| compound | symmetry | method | result |
|---|---|---|---|
| CaGeP | P4/nmm | r2SCAN | 3d-projected local density of states at the Fermi level per eV per calcium atom 0.10; 4s-projected local density of states at the Fermi level per eV per germanium atom 0.042; 4p-projected local density of states at the Fermi level per eV per germanium atom 0.32; 3p-projected local density of states at the Fermi level per eV per phosphorus atom 0.26 |
| Cu3Sc | Pmmn | r2SCAN | 3d-projected local density of states at the Fermi level per eV per scandium atom 0.73; 3d-projected local density of states at the Fermi level per eV per copper atom 0.084 |
| Ba4CuGa4 | P42/nmc | r2SCAN | 5d-projected local density of states at the Fermi level per eV per barium atom 0.36; 3d-projected local density of states at the Fermi level per eV per copper atom 0.023; 4s-projected local density of states at the Fermi level per eV per gallium atom 0.007; 4p-projected local density of states at the Fermi level per eV per gallium atom 0.12 |
| HfPd5Zn4 | P4/mmm | r2SCAN | 5d-projected local density of states at the Fermi level per eV per hafnium atom 1.14; 4d-projected local density of states at the Fermi level per eV per palladium atom 0.22; 3d-projected local density of states at the Fermi level per eV per zinc atom 0.006 |
| Pd8Au2P | Immm | r2SCAN | 4d-projected local density of states at the Fermi level per eV per palladium atom 0.32; 5d-projected local density of states at the Fermi level per eV per gold atom 0.17; 3p-projected local density of states at the Fermi level per eV per phosphorus atom 0.35 |
| AuCa2Pd | P4/mmm | r2SCAN | 3d-projected local density of states at the Fermi level per eV per calcium atom 0.42; 4d-projected local density of states at the Fermi level per eV per palladium atom 0.074; 5d-projected local density of states at the Fermi level per eV per gold atom 0.037 |
| Au2Pd2Pt | C2/m | r2SCAN | 4d-projected local density of states at the Fermi level per eV per palladium atom 1.16; 5d-projected local density of states at the Fermi level per eV per platinum atom 1.59; 5d-projected local density of states at the Fermi level per eV per gold atom 0.33 |
| Ba4ClPt2 | R-3m | r2SCAN+rVV10 | 5d-projected local density of states at the Fermi level per eV per barium atom 0.54; 5d-projected local density of states at the Fermi level per eV per platinum atom 0.032; 3p-projected local density of states at the Fermi level per eV per chlorine atom 0.036 |
| LiAc2Pt4Si3 | P-4m2 | r2SCAN | 6d-projected local density of states at the Fermi level per eV per actinium atom 0.68; 5f-projected local density of states at the Fermi level per eV per actinium atom 0.11; 5d-projected local density of states at the Fermi level per eV per platinum atom 0.31; 3p-projected local density of states at the Fermi level per eV per silicon atom 0.45 |
| IrPdTe3 | Cmc21 | r2SCAN | 4d-projected local density of states at the Fermi level per eV per palladium atom 0.62; 5d-projected local density of states at the Fermi level per eV per iridium atom 0.71; 5s-projected local density of states at the Fermi level per eV per tellurium atom 0.085; 5p-projected local density of states at the Fermi level per eV per tellurium atom 0.51 |
| Al4AuPd3Sr2 | P-4m2 | r2SCAN | 4d-projected local density of states at the Fermi level per eV per strontium atom 0.56; 4d-projected local density of states at the Fermi level per eV per palladium atom 0.21; 5d-projected local density of states at the Fermi level per eV per gold atom 0.10; 3p-projected local density of states at the Fermi level per eV per aluminum atom 0.63 |
| Hf4Ir2Mn | R-3m | r2SCAN | 5d-projected local density of states at the Fermi level per eV per hafnium atom 0.51; 3d-projected local density of states at the Fermi level per eV per manganese atom 0.51; 5d-projected local density of states at the Fermi level per eV per iridium atom 0.17 |
| Cl6PuV | C2/m | r2SCAN+U+rVV10 | 6d-projected local density of states at the Fermi level per eV per plutonium atom 0.024; 5f-projected local density of states at the Fermi level per eV per plutonium atom 2.68; 3d-projected local density of states at the Fermi level per eV per vanadium atom 1.33; 3p-projected local density of states at the Fermi level per eV per chlorine atom 0.043 |
| GeNiPr | Pnma | r2SCAN | 5d-projected local density of states at the Fermi level per eV per praseodymium atom 0.74; 3d-projected local density of states at the Fermi level per eV per nickel atom 1.03; 4s-projected local density of states at the Fermi level per eV per germanium atom 0.028; 4p-projected local density of states at the Fermi level per eV per germanium atom 0.74 |
| CaLaMg2In2 | P-3m1 | r2SCAN | 3d-projected local density of states at the Fermi level per eV per calcium atom 0.44; 5d-projected local density of states at the Fermi level per eV per lanthanum atom 0.71; 4f-projected local density of states at the Fermi level per eV per lanthanum atom 0.090; 5s-projected local density of states at the Fermi level per eV per indium atom 0.015; 5p-projected local density of states at the Fermi level per eV per indium atom 0.62 |
| As4HfNi2Pd2TiZr | Pm | r2SCAN | 4p-projected local density of states at the Fermi level per eV per arsenic atom 0.076 |
| Pt2Zn3 | Fdd2 | r2SCAN | 5d-projected local density of states at the Fermi level per eV per platinum atom 0.21; 3d-projected local density of states at the Fermi level per eV per zinc atom 0.008 |
| CuLa2P4Pt3 | P-4m2 | r2SCAN | 5d-projected local density of states at the Fermi level per eV per lanthanum atom 0.25; 4f-projected local density of states at the Fermi level per eV per lanthanum atom 0.065; 5d-projected local density of states at the Fermi level per eV per platinum atom 0.20; 3d-projected local density of states at the Fermi level per eV per copper atom 0.091; 3p-projected local density of states at the Fermi level per eV per phosphorus atom 0.20 |
| Pd6TeTi | P4/mmm | r2SCAN | 3d-projected local density of states at the Fermi level per eV per titanium atom 0.92; 4d-projected local density of states at the Fermi level per eV per palladium atom 0.37; 5s-projected local density of states at the Fermi level per eV per tellurium atom 0.029; 5p-projected local density of states at the Fermi level per eV per tellurium atom 1.07 |
| Ca3Ga3In | C2/m | r2SCAN | 3d-projected local density of states at the Fermi level per eV per calcium atom 0.39; 5s-projected local density of states at the Fermi level per eV per indium atom 0.021; 5p-projected local density of states at the Fermi level per eV per indium atom 0.21; 4s-projected local density of states at the Fermi level per eV per gallium atom 0.027; 4p-projected local density of states at the Fermi level per eV per gallium atom 0.55 |
| CrPd6Zn5 | Cmmm | r2SCAN | 3d-projected local density of states at the Fermi level per eV per chromium atom 0.65; 4d-projected local density of states at the Fermi level per eV per palladium atom 0.12; 3d-projected local density of states at the Fermi level per eV per zinc atom 0.006 |
| AlMn2V6 | C2/m | r2SCAN | 3d-projected local density of states at the Fermi level per eV per vanadium atom 0.94; 3d-projected local density of states at the Fermi level per eV per manganese atom 0.57; 3p-projected local density of states at the Fermi level per eV per aluminum atom 0.25 |
| Ba8Ag5Au | I-4 | r2SCAN | 5d-projected local density of states at the Fermi level per eV per barium atom 1.23; 4d-projected local density of states at the Fermi level per eV per silver atom 0.038; 5d-projected local density of states at the Fermi level per eV per gold atom 0.049 |
| AuMo2Ta3 | P4/mmm | r2SCAN | 5d-projected local density of states at the Fermi level per eV per tantalum atom 1.02; 4d-projected local density of states at the Fermi level per eV per molybdenum atom 0.69; 5d-projected local density of states at the Fermi level per eV per gold atom 0.32 |
| Pd3ScTi2 | Cmmm | r2SCAN | 3d-projected local density of states at the Fermi level per eV per scandium atom 0.80; 3d-projected local density of states at the Fermi level per eV per titanium atom 1.21; 4d-projected local density of states at the Fermi level per eV per palladium atom 0.24 |
| V3Ni2Rh3 | Immm | r2SCAN | 3d-projected local density of states at the Fermi level per eV per vanadium atom 1.02; 3d-projected local density of states at the Fermi level per eV per nickel atom 0.56; 4d-projected local density of states at the Fermi level per eV per rhodium atom 0.45 |
| Fe5GaPt6 | Immm | r2SCAN | 3d-projected local density of states at the Fermi level per eV per iron atom 0.67; 5d-projected local density of states at the Fermi level per eV per platinum atom 0.17; 4s-projected local density of states at the Fermi level per eV per gallium atom 0.059; 4p-projected local density of states at the Fermi level per eV per gallium atom 0.18 |
| Ir4YZr | F-43m | r2SCAN | 4d-projected local density of states at the Fermi level per eV per yttrium atom 0.44; 4d-projected local density of states at the Fermi level per eV per zirconium atom 0.66; 5d-projected local density of states at the Fermi level per eV per iridium atom 0.54 |
| Au9MgMn2 | P4/mmm | r2SCAN | 3d-projected local density of states at the Fermi level per eV per manganese atom 0.30; 5d-projected local density of states at the Fermi level per eV per gold atom 0.10 |
| Co2P4RuW | P-6m2 | r2SCAN | 5d-projected local density of states at the Fermi level per eV per tungsten atom 0.15; 3d-projected local density of states at the Fermi level per eV per cobalt atom 0.62; 4d-projected local density of states at the Fermi level per eV per ruthenium atom 0.72; 3p-projected local density of states at the Fermi level per eV per phosphorus atom 0.20 |
| Ba3CuPd2 | Pnma | r2SCAN | 5d-projected local density of states at the Fermi level per eV per barium atom 0.80; 4d-projected local density of states at the Fermi level per eV per palladium atom 0.12; 3d-projected local density of states at the Fermi level per eV per copper atom 0.082 |
| AlRuU | P-62m | r2SCAN | 6d-projected local density of states at the Fermi level per eV per uranium atom 0.63; 5f-projected local density of states at the Fermi level per eV per uranium atom 1.46; 4d-projected local density of states at the Fermi level per eV per ruthenium atom 0.47; 3p-projected local density of states at the Fermi level per eV per aluminum atom 0.33 |